r2SCAN run on CoAl3 in P63/mmc, +1.5% uniaxial strain along [0001] finished: unit-cell parameter a = 4.109 Å, lattice constant c = 7.613 Å, volumetric mass density = 4.173 g/cm³, mean nearest-neighbor separation = 2.435 Å, shortest center-to-vertex distance in the Al coordination polyhedron = 2.372 Å, distance from Al to its farthest first-shell neighbor = 2.710 Å
r2SCAN+rVV10 with HSE06 band edges run on tetragonal SnO2 (110)/hexagonal ZnO (10-10) interface finished: VBO (SnO2 − ZnO) = -1.29 eV, CBO (SnO2 − ZnO) = -0.96 eV; vs experiment: the interface of ZnO with SnO2: valence band offset 0 eV (in size)